Calculated properties

crystal & functional & SFE change per unit solute content [mJ/m² per at.%] & solute-free stacking fault energy [mJ/m²] & solute-induced volume change ΔV per solute atom [Å^3] \\
\hline
Li dissolved in Ru & DFT-r2SCAN & -38.375 & 702.062 & -1.197 \\